According to r2SCAN+rVV10, PbRhH2F8 (C2/m) has an energy separation to the next valence band of the same spin of 0.23 eV.
According to r2SCAN, PuBa2Rb3O6 (C2/m) has an energy separation to the next valence band of the same spin of 0.00 eV.
At the r2SCAN+rVV10 level, K4La3US8 (R-3m) shows an energy separation to the next valence band of the same spin of 0.00 eV.
According to r2SCAN, Gd2LiAsS2 (Immm) has an energy separation to the next valence band of the same spin of 0.16 eV.
According to r2SCAN, CuZrF6 (P-1) has an energy separation to the next valence band of the same spin of 0.83 eV.
At the r2SCAN+U level, AlMnO3 (P-1) shows an energy separation to the next valence band of the same spin of 0.90 eV.
According to r2SCAN, AmNa6O6 (R-3) has an energy separation to the next valence band of the same spin of 0.00 eV.
At the r2SCAN+rVV10 level, MnTl2Te2 (Ibam) shows an energy separation to the next valence band of the same spin of 0.05 eV.
At the r2SCAN+rVV10 level, NpPbTlCl6 (P-31c) shows an energy separation to the next valence band of the same spin of 0.00 eV and an energy separation between the spin-up and spin-down valence-band maxima of 1.82 eV.
At the r2SCAN+U level, SnNiF6 (C2/m) shows an energy separation to the next valence band of the same spin of 0.00 eV.
At the r2SCAN level, Eu2SiS4 (P21) shows an energy separation to the next valence band of the same spin of 0.00 eV and an energy separation between the spin-up and spin-down valence-band maxima of 2.58 eV.
According to r2SCAN+rVV10, GdHICl (P6_3mc) has an energy separation to the next valence band of the same spin of 0.00 eV.
According to r2SCAN, SnEuF7 (P2_1) has an energy separation to the next valence band of the same spin of 0.00 eV and an energy separation between the spin-up and spin-down valence-band maxima of 1.10 eV.
According to r2SCAN+U+rVV10, PuMnCsCl6 (P312) has an energy separation to the next valence band of the same spin of 0.17 eV and an energy separation between the spin-up and spin-down valence-band maxima of 1.56 eV.
At the r2SCAN+U level, Mn2HgCuO6 (C2/m) shows an energy separation to the next valence band of the same spin of 0.60 eV.
At the r2SCAN+U level, MoLa2O5 (I4/m) shows an energy separation to the next valence band of the same spin of 0.00 eV.